Simulation summary

Calculations on Ca2 Hf1 O6 Sn1 (P21/c, no. 14) with r²SCAN yield an average partial charge on calcium by Bader partitioning of 1.60 e, an average partial charge on hafnium by Bader partitioning of 2.69 e, an average partial charge on tin by Bader partitioning of 2.57 e and an average partial charge on oxygen by Bader partitioning of -1.41 e. With r²SCAN, we obtain for Ca1 Co1 Sn2 (Cmcm, no. 63) an average partial charge on calcium by Bader partitioning of 1.35 e, an average partial charge on cobalt by Bader partitioning of -0.63 e and an average partial charge on tin by Bader partitioning of -0.36 e. With r²SCAN, we obtain for O8 P2 Rb2 Zr1 (P-3, no. 147) an average partial charge on rubidium by Bader partitioning of 0.90 e, an average partial charge on zirconium by Bader partitioning of 2.82 e, an average partial charge on phosphorus by Bader partitioning of 3.88 e and an average partial charge on oxygen by Bader partitioning of -1.55 e. Calculations on silver(II) sulfate (Pnma, no. 62) with r²SCAN yield an average partial charge on silver by Bader partitioning of 1.18 e, an average partial charge on sulfur by Bader partitioning of 4.05 e and an average partial charge on oxygen by Bader partitioning of -1.31 e. Calculations on Ca1 Hf1 Rh1 (P4/nmm, no. 129) with r²SCAN yield an average partial charge on calcium by Bader partitioning of 1.31 e, an average partial charge on hafnium by Bader partitioning of 1.25 e and an average partial charge on rhodium by Bader partitioning of -2.57 e. Calculations on AgC5O3NH4S (C2, no. 5) with r²SCAN+rVV10 yield an average partial charge on silver by Bader partitioning of 0.72 e, an average partial charge on carbon by Bader partitioning of 0.17 e, an average partial charge on oxygen by Bader partitioning of -1.39 e, an average partial charge on nitrogen by Bader partitioning of -1.30 e, an average partial charge on hydrogen by Bader partitioning of 0.12 e and an average partial charge on sulfur by Bader partitioning of 3.43 e. Calculations on Ca2Zn3GaGe4 (P-4m2) with r²SCAN yield an average partial charge on calcium by Bader partitioning of 1.43 e, an average partial charge on zinc by Bader partitioning of 0.04 e, an average partial charge on gallium by Bader partitioning of 0.11 e and an average partial charge on germanium by Bader partitioning of -0.77 e. Calculations on vanadium monoboride (Pnma, no. 62) with r²SCAN yield an average partial charge on vanadium by Bader partitioning of 1.10 e and an average partial charge on boron by Bader partitioning of -1.10 e. Calculations on Ni4 Sb4 Ti1 Zr2 (Pm, no. 6) with r²SCAN yield an average partial charge on zirconium by Bader partitioning of 1.56 e, an average partial charge on titanium by Bader partitioning of 1.26 e, an average partial charge on nickel by Bader partitioning of -0.57 e and an average partial charge on antimony by Bader partitioning of -0.53 e. Calculations on Ag1 Sc1 Se3 Sr1 (C2/m, no. 12) with r²SCAN yield an average partial charge on silver by Bader partitioning of 0.28 e, an average partial charge on strontium by Bader partitioning of 1.52 e, an average partial charge on scandium by Bader partitioning of 1.82 e and an average partial charge on selenium by Bader partitioning of -1.21 e. Calculations on La1 Ni1 Rh1 Sb1 Sn1 (P4/nmm, no. 129) with r²SCAN yield an average partial charge on lanthanum by Bader partitioning of 1.56 e, an average partial charge on nickel by Bader partitioning of -0.51 e, an average partial charge on rhodium by Bader partitioning of -0.85 e, an average partial charge on tin by Bader partitioning of 0.03 e and an average partial charge on antimony by Bader partitioning of -0.23 e. With r²SCAN+rVV10, we obtain for Cl4 F2 Rb2 Sn1 (C2/m, no. 12) an average partial charge on rubidium by Bader partitioning of 0.89 e, an average partial charge on tin by Bader partitioning of 2.41 e, an average partial charge on chlorine by Bader partitioning of -0.66 e and an average partial charge on fluorine by Bader partitioning of -0.77 e. Calculations on Co16 Ge7 Zr6 (Fm-3m, no. 225) with r²SCAN yield an average partial charge on zirconium by Bader partitioning of 1.44 e, an average partial charge on cobalt by Bader partitioning of -0.36 e and an average partial charge on germanium by Bader partitioning of -0.41 e. With r²SCAN, we obtain for Mo4 Nb5 Zn1 (P4/mmm, no. 123) an average partial charge on niobium by Bader partitioning of 0.61 e, an average partial charge on molybdenum by Bader partitioning of -0.59 e and an average partial charge on zinc by Bader partitioning of -0.69 e. Calculations on As5 Fe12 (R32, no. 155) with r²SCAN yield an average partial charge on iron by Bader partitioning of 0.34 e and an average partial charge on arsenic by Bader partitioning of -0.83 e. Calculations on Ir1 Mn1 S3 (R-3, no. 148) with r²SCAN yield an average partial charge on manganese by Bader partitioning of 1.30 e, an average partial charge on iridium by Bader partitioning of 0.64 e and an average partial charge on sulfur by Bader partitioning of -0.65 e.